{"compound": "Cs2MnGaH6", "space_group": "P-3m1", "method": "r2SCAN", "closest Mn–H contact distance [angstrom]": 1.67, "closest Ga–H contact distance [angstrom]": 1.95, "closest Cs–H contact distance [angstrom]": 3.11}
{"compound": "TaB2F8", "space_group": "No. 12", "system": "in the unit cell of VB2F8", "method": "r2SCAN+D3(BJ)", "nearest-neighbor distance averaged over all atoms [angstrom]": 1.453, "Ta-site bond length averaged over the 6 nearest neighbours [angstrom]": 2.193}
{"compound": "Zn2SnGeP4", "space_group": "No. 82", "method": "strained cells' stresses (r2SCAN+rVV10)", "longitudinal modulus used as AMSET input [GPa]": 146}
{"compound": "C14H16O8S", "space_group": "P21", "method": "r2SCAN+rVV10", "distance to the convex hull [meV atom⁻¹]": 237, "cohesive energy [eV per atom]": 4.81, "volumetric mass density [g/cm^3]": 1.58}
{"compound": "non-crystalline hafnium-silicon-oxygen (16.7 at.% Hf, 16.7 at.% Si and 66.7 at.% O)", "system": "substitutional In on the Si site", "method": "HSE06", "remark": "this method missed its lab check; a learned potential made the glass; only 2 of 6 sites gave a value", "standard deviation of the site distribution of vertical levels for the -1 to 0 transition, referenced to the valence band top [eV]": 0.10, "standard deviation of the site distribution of vertical levels for the -1 to -2 transition, referenced to the valence band top [eV]": 0.35}
{"compound": "HfV2F8", "space_group": "C2/m", "system": "at 600 K", "method": "r2SCAN+U", "κL along a in a single 100 nm grain [W/mK]": 1.7, "single-grain lattice thermal conductivity κl (b axis, 100 nm grain) [W/mK]": 2.6, "c-axis lattice thermal conductivity of a single 100 nm grain [W/mK]": 2.3}
{"compound": "AcAlIrO6", "space_group": "No. 149", "method": "r2SCAN shifted to the HSE06 gap", "long-wavelength refractive index": 2.35, "electronic dielectric constant": 5.53, "n at 589 nm": 2.83, "birefringence in the long-wavelength limit": 0.080, "589 nm birefringence": 0.399, "photon energy at which the direct absorption coefficient reaches 1 μm⁻¹ [eV]": 1.95}
{"compound": "K7Nb(SO4)6", "space_group": "R-3", "method": "r2SCAN", "absolute value of the nuclear quadrupole coupling constant of sulfur [MHz]": 10.2, "highest ν_NQR(S) [MHz]": 5.11}